DFT results

[DFT-r2SCAN] o-MAX TiMo2AlC2: resistivity rise at 300 K = 0.41 % per K, resistivity at 77 K = 5.6 μΩ cm, resistivity of 8nm wire along best of three axes at 300 K = 56 μΩ cm, current weighted mean free path at 300 K = 3.2 nm, Drude lifetime at 300 K = 8.2 fs, electronic thermal conductivity by Wiedemann Franz at 300 K = 14 W/(m K)